First-principles data

[rVV10] PF₃ (trifluorophosphine) (space group Ama2, No. 40): lowest ω_opt(Γ) (< 0 if imaginary) = 42.85 1/cm
[DFT (r2SCAN)] Sr₂CaPd₉ (space group R3̄m, No. 166): resistivity–mean free path product along the worst axis = 30.4 ×10⁻¹⁶ Ω m²
[DFT-PBEsol] CdIn₂SiO₆ (space group R3̄, No. 148): computed smallest valence-to-conduction band gap at the same k-point = 1.400 eV
[hybrid DFT (HSE06)] C₁₄H₂₈N₄O₁₈S₂V₂ (space group P1̄, No. 2): largest sphere-integrated V moment magnitude = 0.71 μB, largest sphere-integrated O moment magnitude = 0.12 μB
[HSE06+BSE] RbYLuF₇ (space group Amm2, No. 38), in the unit cell of CsYLuF₇ (remark: doubtful): electron–hole binding energy of the lowest direct excitonic state = 3.899 eV, first bright exciton energy E_X = 5.314 eV, refractive index at 589 nm including excitonic effects = 1.537
[hybrid DFT (HSE06)] 4H-silicon carbide, boron–beryllium complex (B_{C}–Be_{Si}) (remark: B_C–Be_Si can rearrange into a lower defect): net spin magnetic moment m_s at defect charge -1 = 0 μB, net spin magnetic moment m_s at defect charge -2 = 1 μB, net spin magnetic moment m_s at defect charge -3 = 0 μB
[r2SCAN with HSE06 band edges] CaCN₂ (calcium cyanamide) (space group R3̄m, No. 166) (remark: only lower bounds): p-type Fermi-level pinning energy relative to the valence band maximum = 1.00 eV, n-type doping limit below the CBM = 0.03 eV
[HISS] InPd₄BiSb₂ (space group P1, No. 1): computed electronic band gap = 0.00 eV
[DFT (r2SCAN)] IrNiCuAl₃ (space group P4mm, No. 99): lowest ω_opt(Γ) (< 0 if imaginary) = 110.7 1/cm
[r2SCAN+U] orthorhombic YFeO3 (space group Pnma), at 600 K: single-grain lattice thermal conductivity κ_l (a axis, 100 nm grain) = 2.5 W/(m·K), b-axis κ_ph within one 100 nm crystallite = 2.6 W/(m·K), phonon thermal conductivity in the c direction inside one 100 nm grain = 2.6 W/(m·K)
[DFT (r2SCAN)] Fe₂Pt₉Ag (space group P4/mmm, No. 123): (V_xx − V_yy)/V_zz at the Fe site = 0.00, principal EFG component V_zz at the Ag site = 1.59 ×10²¹ V/m², (V_xx − V_yy)/V_zz at the Ag site = 0.00
[DFT (r2SCAN)] Ho3GaS6 (space group Cmc21): m_e* (DOS) = 2.4 m_0, electron effective density of states (Nc) at 300 K = 9.2e+19 per cm³, energy separation to the next conduction band = 0.00 eV, hole eff. mass = 0.78 m_0, m_dh* = 1.6 m_0, effective valence band density of states (300 K) = 5.2e+19 per cm³
[DFT (r2SCAN)] GeSiON₂ (space group P2₁, No. 4): computed electronic band gap = 4.47 eV
[r2SCAN+rVV10] BaHfN₂(001)/molybdenum diselenide (0001): ideal work of separation (W_sep) = 0.539 J m-2, minimum interfacial distance = 3.46 Å, interface dipole Δ = -2.10 eV
[r2SCAN shifted to the HSE06 gap with spin–orbit coupling] ThCoBi (space group F-43m): direct absorption coefficient at 589 nm = 60 per μm, maximum theoretical PV efficiency for a 0.5-micrometer-thick absorber (direct absorption only) = 20.1 %
[DFT (r2SCAN)] rock-salt MgSe (space group Fm-3m): m_e* (DOS) = 0.66 m_0, electron effective density of states (Nc) at 300 K = 1.3e+19 per cm³, energy separation to the next conduction band = 2.03 eV, hole eff. mass = 0.83 m_0, m_dh* = 3.6 m_0, effective valence band density of states (300 K) = 1.7e+20 per cm³